Computed values

We ran r2SCAN on rhombohedral Hf4C3N in #166 and found that its logarithmic mean energy of the phonons that couple in r2SCAN is 36.6 meV and its product of λ and the phonons' mean square energy in r2SCAN is 833 meV².

We ran r2SCAN on TiTa3 in C2/m and found that its logarithmic mean energy of the phonons that couple in r2SCAN is 11.8 meV, its London penetration depth without defects in r2SCAN is 71 nm, its coherence length without defects in r2SCAN is 15 nm, its spread of the superconducting gap over the Fermi surface in r2SCAN is 31 % and its product of λ and the phonons' mean square energy in r2SCAN is 253 meV².